| Crystal | Symmetry | Theory | Unit cell volume [Å³] | Number of formula units Z | Volume per atom [Å³] |
|---|---|---|---|---|---|
| Zn$_{2}$Be$_{2}$Ir$_{4}$Ca | No. 139 | r2SCAN | 261.5 | 2 | 14.53 |